Calculated properties

- V-Mn-Pt-Al compound VMnPt4Al2 [P4mm]: r2SCAN meta-GGA magnetic moment per atom 0.00 Bohr magnetons per atom